DFT results

When MoTeSe [#160] is calculated with HSE06, the theoretical minimum direct band gap is 1.70 eV, the theoretical Eg^SOC is 1.14 eV and the theoretical lowest direct bandgap including spin-orbit interaction is 1.51 eV.